According to r2SCAN0, perovskite KNiF$_{3}$ has a spin moment of Ni of 1.77 μB. Experimentally, it has an ordered moment of 2.2 μB (cubic, for Ni, 4.2 K).